Computed values

Formula	Symmetry	Case	Functional	Remark	Result
RuIrO$_{4}$	I4$_{1}$md	-	DFT-PBEsol	-	volume per atom 10.4 Å^3/atom
barium monosilicide	Cmcm	-	DFT-r2SCAN	-	wavelength of the dip in reflectivity 520 nm; minimum reflectance of the dip 34 %
RuGe$_{4}$P$_{4}$	P1	-	r2SCAN shifted to the HSE06 gap	-	calculated absorption onset energy minus bandgap 0.18 eV; direct absorption edge (α = 10 μm⁻¹) 2.60 eV; α$_{dir}$(589 nm) 1.1 per μm; limiting efficiency of a 0.5-micrometre-thick solar cell based on the direct absorption spectrum 19.0 %
Rb$_{2}$PtBr$_{2}$I$_{4}$	I4/mmm	neutral Br self-interstitial, 36-atom cell, from the pure elements	DFT-r2SCAN	doubtful	ΔE$_{f}$ 0.62 eV
RbH$_{5}$	C2/m	-	DFT-r2SCAN	-	principal component of the electric field gradient at the rubidium site -2.80 ×10²¹ V/m²; η$_{Q}$(Rb) 0.73; abs(C$_{Q}$) for Rb 9.03 MHz; highest zero-field quadrupole resonance frequency of the Rb nuclei 4.90 MHz
Y$_{2}$PtGa$_{10}$	I4/mmm	-	DFT-r2SCAN	-	Fermi-level DOS projected onto Y 4d orbitals (per eV per Y atom) 0.27; Fermi-level DOS projected onto Pt 5d orbitals (per eV per Pt atom) 0.074; Fermi-level DOS projected onto Ga 4s orbitals (per eV per Ga atom) 0.064; Fermi-level DOS projected onto Ga 4p orbitals (per eV per Ga atom) 0.13
Zn$_{3}$Se$_{2}$Te(010) slab	Cc	18.4 Å film	DFT-HSE06	-	surface energy 0.30 J/m^2
C$_{34}$H$_{35}$N$_{3}$O$_{2}$	P1	-	DFT-HSE06	-	calculated energy gap 3.97 eV
Ti$_{6}$RhCu	I4/mmm	-	PET-MAD-S 1.6 (machine-learned potential)	-	bulk elastic modulus 119 GPa
LaY5Rh6	Immm	-	DFT-r2SCAN	-	interband ε$_{2}$ at 0.5 eV 79; interband ε$_{2}$ at 0.75 eV 43; interband ε$_{2}$ at 1 eV 31; interband ε$_{2}$ at 1.25 eV 21; interband ε$_{2}$ at 1.5 eV 16; interband ε$_{2}$ at 2 eV 9.6
Ba$_{3}$SrSb$_{2}$O$_{9}$	P$\bar{1}$	O-site vacancy, site 2i at 0.05 0.56 0.23, in the growth that favours it most	r2SCAN with HSE06 band edges	further charges may be stable	formation energy (charge +2, Fermi level at VBM) -4.64 eV; formation energy (charge +1, Fermi level at VBM) -1.45 eV; formation energy (charge 0, Fermi level at VBM) 1.05 eV
MnSc$_{2}$Se$_{2}$S$_{2}$	Cm	-	DFT-r2SCAN	-	specific heat at constant volume at 298 K 0.441 J/g·K